DFT results

r2SCAN predicts that RhZn3 [Pmmn] has a convex hull distance ΔE_hull of 26 meV atom⁻¹, a cohesive energy per atom of 2.82 eV/atom, a total DOS at the Fermi energy of 0.36 per eV per atom, a band-structure Sommerfeld coefficient γ_band of 3.40 mJ/(mol K²) and a density of 9.21 g/cm³. r2SCAN gives SiTi2 [I4/mcm] a convex hull distance ΔE_hull of 0.0 meV atom⁻¹, a cohesive energy per atom of 5.39 eV/atom, a total DOS at the Fermi energy of 0.43 per eV per atom, a band-structure Sommerfeld coefficient γ_band of 3.03 mJ/(mol K²) and a density of 4.44 g/cm³. r2SCAN gives AlNi2SbTi2 [I-42d] an isochoric heat capacity C_V at T = 50 K of 19.8 J/(mol K), an isochoric heat capacity C_V at T = 100 K of 69.6 J/(mol K), an isochoric heat capacity C_V at T = 200 K of 119.4 J/(mol K), an isochoric heat capacity C_V at T = 298 K of 135.0 J/(mol K), an isochoric heat capacity C_V at T = 600 K of 145.8 J/(mol K) and an isochoric heat capacity C_V at T = 1000 K of 148.2 J/(mol K). r2SCAN predicts that Zr5Te4 [I4/m] has a constant-pressure heat capacity at room temperature of 222.3 J/(mol K), a gravimetric heat capacity (T = 300 K) of 0.230 J g⁻¹ K⁻¹ and an electronic heat capacity of 3.6 J/(mol K). r2SCAN predicts that In2La8Y [Immm] has a convex hull distance ΔE_hull of 86 meV atom⁻¹, a cohesive energy per atom of 3.87 eV/atom, a total DOS at the Fermi energy of 1.12 per eV per atom, a band-structure Sommerfeld coefficient γ_band of 29.0 mJ/(mol K²) and a density of 6.13 g/cm³. PBEsol+DMFT gives Co3Ga2Sn2 [C2/m] a linear specific heat coefficient γ of 22.008 mJ/(mol K²). r2SCAN gives AuPd2Pt [R-3m] a convex hull distance ΔE_hull of 38 meV atom⁻¹, a cohesive energy per atom of 4.36 eV/atom, a total DOS at the Fermi energy of 1.12 per eV per atom, a band-structure Sommerfeld coefficient γ_band of 10.52 mJ/(mol K²), a density of 16.06 g/cm³ and a formation energy with SOC of -0.048 eV/atom. r2SCAN predicts that AgAuMg2 [Fm-3m] has a convex hull distance ΔE_hull of 0.0 meV atom⁻¹, a cohesive energy per atom of 2.86 eV/atom, a total DOS at the Fermi energy of 0.26 per eV per atom, a band-structure Sommerfeld coefficient γ_band of 2.44 mJ/(mol K²), a density of 8.31 g/cm³ and a formation energy with SOC of -0.441 eV/atom. r2SCAN predicts that L12 AlCu3 [Pm-3m] has a lowest ω_opt(Γ) (< 0 if imaginary) of 166.3 cm⁻¹, a linear CTE α_avg (300 K) of 14.39 10⁻⁶/K, a Grüneisen γ(300 K) of 2.006, a molar heat capacity at constant pressure and 300 K of 95.76 J/(mol K) and an entropy S at T = 298.15 K of 121.24 J/(mol K). In the lab, AlCu3 (phase not stated) shows a heat capacity of 97.24 J/(mol K) (290 to 373 K, mean over 17-100 C). r2SCAN gives Co7Ge6Hf4 [Im-3m] a vibrational entropy S_vib at T = 50 K of 39 J/(mol K), a vibrational entropy S_vib at T = 100 K of 151 J/(mol K), a vibrational entropy S_vib at T = 200 K of 364 J/(mol K), a vibrational entropy S_vib at T = 298 K of 515 J/(mol K), a vibrational entropy S_vib at T = 600 K of 801 J/(mol K) and a vibrational entropy S_vib at T = 1000 K of 1015 J/(mol K). PBEsol+DMFT gives FeRh4 [R-3m] (under 12 GPa) a linear specific heat coefficient γ of 35.290 mJ/(mol K²). r2SCAN gives Y3Au2Ga4 [C2/m] a convex hull distance ΔE_hull of 24 meV atom⁻¹, a cohesive energy per atom of 4.24 eV/atom, a total DOS at the Fermi energy of 0.32 per eV per atom, a band-structure Sommerfeld coefficient γ_band of 6.75 mJ/(mol K²), a density of 8.39 g/cm³ and a formation energy with SOC of -0.866 eV/atom. r2SCAN+rVV10 gives AuBi6Pd [R-3] a convex hull distance ΔE_hull of 64 meV atom⁻¹, a cohesive energy per atom of 2.97 eV/atom, a total DOS at the Fermi energy of 0.43 per eV per atom, a band-structure Sommerfeld coefficient γ_band of 8.08 mJ/(mol K²) and a density of 11.64 g/cm³. r2SCAN predicts that YCuAs2 [P4/nmm] has a convex hull distance ΔE_hull of 0.0 meV atom⁻¹, a cohesive energy per atom of 4.37 eV/atom, a total DOS at the Fermi energy of 0.21 per eV per atom, a band-structure Sommerfeld coefficient γ_band of 1.96 mJ/(mol K²) and a density of 6.70 g/cm³. PBEsol+DMFT gives HfNbInC [P-3m1] a linear specific heat coefficient γ of 2.284 mJ/(mol K²). PBEsol + spin-orbit coupling predicts that Ta [Im-3m] has a relative width of the superconducting gap distribution of 26 %, a London penetration depth λ_L of 31 nm, a coherence length ξ of 54 nm, an electronic heat capacity coefficient renormalised by electron-phonon coupling of 6.0 mJ/(K² mol of formula units), a density of states at the Fermi level for both spins of 1.30 per eV per atom and a Drude plasma energy of 8.9 eV. In experiments on it, the Sommerfeld coefficient is 5.9 mJ/(mol K²) (normal state, low-temperature heat capacity) and the plasma energy is 6.2 eV.